[a relaxation time of 10 fs in r²SCAN with spin-orbit coupling] ZnUO4 (R-3m), temperature: 600, doping: 20: (S²σ)_max for electron doping (CRTA, τ = 10 fs, T = 600 K) = 18.8 μW/(cm K²), peak thermoelectric power factor (PF) for holes at 600 K with a constant relaxation time of 10 fs = 29.5 μW/(cm K²)